Mo2Se3S (space group P-6m2), holes
functional: r2SCAN with spin–orbit coupling
remark: The undoped crystal's own electrons and holes change the coefficient by 10 μV/K or more up to 10¹⁹ per cm³ at 600 K and up to 10¹⁹ at 900 K, and the second set's often at heavier doping and lower temperature too. Those values, of which some even have their sign reversed, hang on the gap, and on giving electrons and holes the same relaxation time. r2SCAN usually makes a gap too narrow
S at carrier concentration 1e+18 cm⁻³ and T = 600 K: 100 μV K⁻¹
S at carrier concentration 1e+19 cm⁻³ and T = 600 K: 373 μV K⁻¹
S at carrier concentration 1e+20 cm⁻³ and T = 600 K: 214 μV K⁻¹
S at carrier concentration 1e+21 cm⁻³ and T = 600 K: 91 μV K⁻¹

HgCdTeS (space group R3m), holes
functional: r2SCAN with spin–orbit coupling
remark: The undoped crystal's own electrons and holes change the coefficient by 10 μV/K or more up to 10¹⁹ per cm³ at 300 K, up to 10¹⁹ at 600 K and up to 10²⁰ at 900 K, and the second set's often at heavier doping and lower temperature too. Those values, of which some even have their sign reversed, hang on the gap, and on giving electrons and holes the same relaxation time. r2SCAN can close a real gap. HSE06 gives these bands a gap of 0.04 eV
S at carrier concentration 1e+18 cm⁻³ and T = 600 K: 2 μV K⁻¹
S at carrier concentration 1e+19 cm⁻³ and T = 600 K: 64 μV K⁻¹
S at carrier concentration 1e+20 cm⁻³ and T = 600 K: 114 μV K⁻¹
S at carrier concentration 1e+21 cm⁻³ and T = 600 K: 46 μV K⁻¹

Ta3O6N (space group Cm), electrons
functional: HSE06 with spin–orbit coupling
S at carrier concentration 1e+18 cm⁻³ and T = 600 K: -586 μV K⁻¹
S at carrier concentration 1e+19 cm⁻³ and T = 600 K: -388 μV K⁻¹
S at carrier concentration 1e+20 cm⁻³ and T = 600 K: -196 μV K⁻¹
S at carrier concentration 1e+21 cm⁻³ and T = 600 K: -27 μV K⁻¹

BaSrSn (space group Pnma), holes
functional: r2SCAN with spin–orbit coupling
remark: The undoped crystal's own electrons and holes change the coefficient by 10 μV/K or more up to 10¹⁹ per cm³ at 600 K and up to 10²⁰ at 900 K, and the second set's often at heavier doping and lower temperature too. Those values, of which some even have their sign reversed, hang on the gap, and on giving electrons and holes the same relaxation time. r2SCAN usually makes a gap too narrow. HSE06 gives these bands a gap of 0.33 eV
S at carrier concentration 1e+19 cm⁻³ and T = 600 K: 287 μV K⁻¹
S at carrier concentration 1e+20 cm⁻³ and T = 600 K: 162 μV K⁻¹
S at carrier concentration 1e+21 cm⁻³ and T = 600 K: 41 μV K⁻¹

Ag3SbSe4 (space group I-42m), holes
functional: r2SCAN with spin–orbit coupling
remark: The undoped crystal's own electrons and holes change the coefficient by 10 μV/K or more up to 10¹⁹ per cm³ at 300 K, up to 10²⁰ at 600 K and up to 10²⁰ at 900 K, and the second set's often at heavier doping and lower temperature too. Those values, of which some even have their sign reversed, hang on the gap, and on giving electrons and holes the same relaxation time. r2SCAN can close a real gap. HSE06 gives these bands a gap of 0.45 eV
S at carrier concentration 1e+18 cm⁻³ and T = 600 K: -41 μV K⁻¹
S at carrier concentration 1e+19 cm⁻³ and T = 600 K: 36 μV K⁻¹
S at carrier concentration 1e+20 cm⁻³ and T = 600 K: 242 μV K⁻¹
S at carrier concentration 1e+21 cm⁻³ and T = 600 K: 126 μV K⁻¹

LaNbO3(TeO3) (space group P-1), p-type carriers
functional: HSE06 with spin–orbit coupling
remark: The holes are so heavy that they may hop rather than move in bands, which the calculation assumes
S at carrier concentration 1e+18 cm⁻³ and T = 600 K: 726 μV K⁻¹
S at carrier concentration 1e+19 cm⁻³ and T = 600 K: 528 μV K⁻¹
S at carrier concentration 1e+20 cm⁻³ and T = 600 K: 328 μV K⁻¹
S at carrier concentration 1e+21 cm⁻³ and T = 600 K: 122 μV K⁻¹

scheelite-type sodium technetate(VII), conduction electrons
functional: HSE06 with spin–orbit coupling
S at carrier concentration 1e+18 cm⁻³ and T = 600 K: -707 μV K⁻¹
S at carrier concentration 1e+19 cm⁻³ and T = 600 K: -509 μV K⁻¹
S at carrier concentration 1e+20 cm⁻³ and T = 600 K: -313 μV K⁻¹
S at carrier concentration 1e+21 cm⁻³ and T = 600 K: -131 μV K⁻¹

caesium guanidinate (CH4CsN3) (space group Pnma), conduction electrons
functional: HSE06 with spin–orbit coupling
S at carrier concentration 1e+18 cm⁻³ and T = 600 K: -746 μV K⁻¹
S at carrier concentration 1e+19 cm⁻³ and T = 600 K: -547 μV K⁻¹
S at carrier concentration 1e+20 cm⁻³ and T = 600 K: -348 μV K⁻¹
S at carrier concentration 1e+21 cm⁻³ and T = 600 K: -145 μV K⁻¹

zirconium(IV) selenide (ZrSe2) (space group R-3m), conduction electrons
functional: HSE06 with spin–orbit coupling
S at carrier concentration 1e+18 cm⁻³ and T = 600 K: -609 μV K⁻¹
S at carrier concentration 1e+19 cm⁻³ and T = 600 K: -418 μV K⁻¹
S at carrier concentration 1e+20 cm⁻³ and T = 600 K: -227 μV K⁻¹
S at carrier concentration 1e+21 cm⁻³ and T = 600 K: -81 μV K⁻¹

CdPtF6 (space group R-3), p-type carriers
functional: HSE06 with spin–orbit coupling
remark: The holes are so heavy that they may hop rather than move in bands, which the calculation assumes
S at carrier concentration 1e+18 cm⁻³ and T = 600 K: 842 μV K⁻¹
S at carrier concentration 1e+19 cm⁻³ and T = 600 K: 643 μV K⁻¹
S at carrier concentration 1e+20 cm⁻³ and T = 600 K: 445 μV K⁻¹
S at carrier concentration 1e+21 cm⁻³ and T = 600 K: 243 μV K⁻¹

Ag2AlBS4 (space group I-4), p-type carriers
functional: HSE06 with spin–orbit coupling
S at carrier concentration 1e+18 cm⁻³ and T = 600 K: 732 μV K⁻¹
S at carrier concentration 1e+19 cm⁻³ and T = 600 K: 534 μV K⁻¹
S at carrier concentration 1e+20 cm⁻³ and T = 600 K: 339 μV K⁻¹
S at carrier concentration 1e+21 cm⁻³ and T = 600 K: 165 μV K⁻¹

ordered BeGe0.5Si0.5P2 (space group I-4), p-type carriers
functional: HSE06 with spin–orbit coupling
S at carrier concentration 1e+18 cm⁻³ and T = 600 K: 621 μV K⁻¹
S at carrier concentration 1e+19 cm⁻³ and T = 600 K: 424 μV K⁻¹
S at carrier concentration 1e+20 cm⁻³ and T = 600 K: 236 μV K⁻¹
S at carrier concentration 1e+21 cm⁻³ and T = 600 K: 82 μV K⁻¹

La2Ti3O9 (space group P-1), conduction electrons
functional: HSE06 with spin–orbit coupling
S at carrier concentration 1e+18 cm⁻³ and T = 600 K: -710 μV K⁻¹
S at carrier concentration 1e+19 cm⁻³ and T = 600 K: -511 μV K⁻¹
S at carrier concentration 1e+20 cm⁻³ and T = 600 K: -312 μV K⁻¹
S at carrier concentration 1e+21 cm⁻³ and T = 600 K: -105 μV K⁻¹

barium oxide chloride (Ba4OCl6) (space group P63mc), conduction electrons
functional: r2SCAN with spin–orbit coupling
S at carrier concentration 1e+18 cm⁻³ and T = 600 K: -657 μV K⁻¹
S at carrier concentration 1e+19 cm⁻³ and T = 600 K: -460 μV K⁻¹
S at carrier concentration 1e+20 cm⁻³ and T = 600 K: -276 μV K⁻¹
S at carrier concentration 1e+21 cm⁻³ and T = 600 K: -126 μV K⁻¹

BiInTe (space group Pnma), holes
functional: r2SCAN with spin–orbit coupling
remark: The undoped crystal's own electrons and holes change the coefficient by 10 μV/K or more up to 10¹⁹ per cm³ at 600 K and up to 10²⁰ at 900 K, and the second set's often at heavier doping and lower temperature too. Those values, of which some even have their sign reversed, hang on the gap, and on giving electrons and holes the same relaxation time. r2SCAN usually makes a gap too narrow. HSE06 gives these bands a gap of 0.37 eV
S at carrier concentration 1e+18 cm⁻³ and T = 600 K: -60 μV K⁻¹
S at carrier concentration 1e+19 cm⁻³ and T = 600 K: 262 μV K⁻¹
S at carrier concentration 1e+20 cm⁻³ and T = 600 K: 186 μV K⁻¹
S at carrier concentration 1e+21 cm⁻³ and T = 600 K: 47 μV K⁻¹

Ag2HgSnTe2S2 (space group C2), p-type carriers
functional: HSE06 with spin–orbit coupling
S at carrier concentration 1e+18 cm⁻³ and T = 600 K: 565 μV K⁻¹
S at carrier concentration 1e+19 cm⁻³ and T = 600 K: 383 μV K⁻¹
S at carrier concentration 1e+20 cm⁻³ and T = 600 K: 220 μV K⁻¹
S at carrier concentration 1e+21 cm⁻³ and T = 600 K: 105 μV K⁻¹

CaAg2V4O12 (space group P4/nbm), holes
functional: HSE06 with spin–orbit coupling
remark: The holes are so heavy that they may hop rather than move in bands, which the calculation assumes
S at carrier concentration 1e+18 cm⁻³ and T = 600 K: 763 μV K⁻¹
S at carrier concentration 1e+19 cm⁻³ and T = 600 K: 565 μV K⁻¹
S at carrier concentration 1e+20 cm⁻³ and T = 600 K: 368 μV K⁻¹
S at carrier concentration 1e+21 cm⁻³ and T = 600 K: 176 μV K⁻¹

Na2HPO4·H2O (space group P-1), p-type carriers
functional: r2SCAN with spin–orbit coupling
remark: The holes are so heavy that they may hop rather than move in bands, which the calculation assumes
S at carrier concentration 1e+18 cm⁻³ and T = 600 K: 842 μV K⁻¹
S at carrier concentration 1e+19 cm⁻³ and T = 600 K: 643 μV K⁻¹
S at carrier concentration 1e+20 cm⁻³ and T = 600 K: 445 μV K⁻¹
S at carrier concentration 1e+21 cm⁻³ and T = 600 K: 244 μV K⁻¹

Nb2PdSe2S4 (space group C2/m), p-type carriers
functional: r2SCAN with spin–orbit coupling
remark: The undoped crystal's own electrons and holes change the coefficient by 10 μV/K or more up to 10²¹ per cm³ at 300 K, up to 10²¹ at 600 K and up to 10²¹ at 900 K, and the second set's often at heavier doping and lower temperature too. Those values, of which some even have their sign reversed, hang on the overlap, and on giving electrons and holes the same relaxation time. r2SCAN can close a real gap
S at carrier concentration 1e+18 cm⁻³ and T = 600 K: -13 μV K⁻¹
S at carrier concentration 1e+19 cm⁻³ and T = 600 K: -14 μV K⁻¹
S at carrier concentration 1e+20 cm⁻³ and T = 600 K: -15 μV K⁻¹
S at carrier concentration 1e+21 cm⁻³ and T = 600 K: -19 μV K⁻¹

ordered AgBSe1.5S0.5 (space group C2), conduction electrons
functional: r2SCAN with spin–orbit coupling
S at carrier concentration 1e+18 cm⁻³ and T = 600 K: -444 μV K⁻¹
S at carrier concentration 1e+19 cm⁻³ and T = 600 K: -252 μV K⁻¹
S at carrier concentration 1e+20 cm⁻³ and T = 600 K: -107 μV K⁻¹

Sr3B2S6 (space group C2/c), holes
functional: HSE06 with spin–orbit coupling
S at carrier concentration 1e+18 cm⁻³ and T = 600 K: 695 μV K⁻¹
S at carrier concentration 1e+19 cm⁻³ and T = 600 K: 497 μV K⁻¹
S at carrier concentration 1e+20 cm⁻³ and T = 600 K: 298 μV K⁻¹
S at carrier concentration 1e+21 cm⁻³ and T = 600 K: 108 μV K⁻¹

KP (space group P212121), electrons
functional: HSE06 with spin–orbit coupling
S at carrier concentration 1e+18 cm⁻³ and T = 600 K: -567 μV K⁻¹
S at carrier concentration 1e+19 cm⁻³ and T = 600 K: -370 μV K⁻¹
S at carrier concentration 1e+20 cm⁻³ and T = 600 K: -184 μV K⁻¹
S at carrier concentration 1e+21 cm⁻³ and T = 600 K: -60 μV K⁻¹

Ba2MgGa2P4 (space group C2/m), conduction electrons
functional: HSE06 with spin–orbit coupling
S at carrier concentration 1e+18 cm⁻³ and T = 600 K: -619 μV K⁻¹
S at carrier concentration 1e+19 cm⁻³ and T = 600 K: -422 μV K⁻¹
S at carrier concentration 1e+20 cm⁻³ and T = 600 K: -229 μV K⁻¹
S at carrier concentration 1e+21 cm⁻³ and T = 600 K: -45 μV K⁻¹

NH4BPO4F (space group P213), p-type carriers
functional: r2SCAN with spin–orbit coupling
remark: The holes are so heavy that they may hop rather than move in bands, which the calculation assumes
S at carrier concentration 1e+18 cm⁻³ and T = 600 K: 844 μV K⁻¹
S at carrier concentration 1e+19 cm⁻³ and T = 600 K: 646 μV K⁻¹
S at carrier concentration 1e+20 cm⁻³ and T = 600 K: 447 μV K⁻¹
S at carrier concentration 1e+21 cm⁻³ and T = 600 K: 246 μV K⁻¹